CdZn3Se4 (P-43m) was studied in r²SCAN+rVV10, where its unit-cell volume equals 190.8 Å³ and its number of atoms in the cell equals 8. Within DFT (LDA), CuAuIn₄ intermetallic (#123) is found to have a unit-cell volume of 126.1 Å³ and a number of atoms in the cell of 6. Al₅As₄P (#166) was studied in DFT-PBEsol, where its unit-cell volume (hexagonal axes) equals 530.6 Å³ and its number of formula units Z equals 3. Within DFT-PBE, manganese (#229) is found to have a unit-cell volume (2 atoms) of 21.55 Å³. Within DFT-PBEsol, molybdenum rhenium silicide (Mo₅ReSi₂) (#99) is found to have a unit-cell volume of 115.4 Å³ and a number of atoms in the cell of 8. MgYRh₄ intermetallic (#216) was studied in r²SCAN+rVV10, where its unit-cell volume equals 399.3 Å³ and its number of formula units Z equals 4. wurtzite beryllium oxide was studied in DFT (LDA), where its unit-cell volume equals 26.62 Å³ and its number of atoms in the cell equals 4. Within DFT-PBE, Li₃PrBi₂ intermetallic (#164) is found to have a unit-cell volume (Z = 1) of 144.6 Å³. Within PBE+D4, rock-salt potassium bromide (#225) is found to have a unit-cell volume of 289.0 Å³ and a number of formula units Z of 4. Within DFT (r2SCAN), Y₄Ir₂Ga intermetallic (#166) is found to have a unit-cell volume (hexagonal axes) of 486.6 Å³ and a number of atoms in the cell of 21. Ta2RuCu (P4mm) was studied in PET-OMAD-S (machine-learned potential), where its unit-cell volume (Z = 1) equals 60.26 Å³. tin silicide (SnSi₃) (#156) was studied in GFN1-xTB (tight binding), where its unit-cell volume equals 96.47 Å³ and its number of formula units Z equals 1. Zr₂Ni intermetallic (#140) was studied in EAM (force field), where its unit-cell volume equals 213.4 Å³ and its number of formula units Z equals 4. AlBGa₄N₆ (#156) was studied in MACE-MPA-0 (machine-learned potential), where its unit-cell volume (Z = 1) equals 126.4 Å³ and its volume per atom equals 10.53 Å³. Within r²SCAN+D4, SiCH₆Br₂ (#8) is found to have a unit-cell volume of 308.6 Å³, a number of atoms in the cell of 20 and a volume per atom of 15.43 Å³. lutetium gallium oxide (Lu₃GaO) (#221) was studied in MACE-MPA-0 (machine-learned potential), where its unit-cell volume (5 atoms) equals 99.23 Å³. Within r²SCAN+rVV10, IO₆PbY (#163) is found to have a unit-cell volume (Z = 2) of 273.4 Å³ and a volume per atom of 15.19 Å³. ordered Ba₀.₅Sr₀.₅Cl₂ (#123) was studied in DFT-PBEsol, where its unit-cell volume (6 atoms) equals 177.1 Å³. PtPd₄ intermetallic (#166) was studied in PET-OMat-S (machine-learned potential), where its unit-cell volume (hexagonal axes) equals 230.1 Å³, its number of formula units Z equals 3 and its volume per atom equals 15.34 Å³. Within LAK, yttrium zirconium nitride (YZr₃N₄) (#221) is found to have a unit-cell volume of 103.6 Å³ and a number of formula units Z of 1. WMo₂Cr intermetallic (#216) was studied in DFT (r2SCAN), where its unit-cell volume equals 235.0 Å³, its number of atoms in the cell equals 16 and its volume per atom equals 14.69 Å³. Within DFT-PBEsol, NbV intermetallic (#221) is found to have a unit-cell volume of 30.54 Å³ and a number of atoms in the cell of 2. CaGaAl₂ intermetallic (#62) was studied in PET-OMAD-S (machine-learned potential), where its unit-cell volume equals 339.8 Å³, its number of atoms in the cell equals 16 and its volume per atom equals 21.24 Å³. cerium gold iodide (CeAuI₆) (#2) was studied in r²SCAN+rVV10, where its unit-cell volume (Z = 1) equals 326.8 Å³ and its volume per atom equals 40.85 Å³.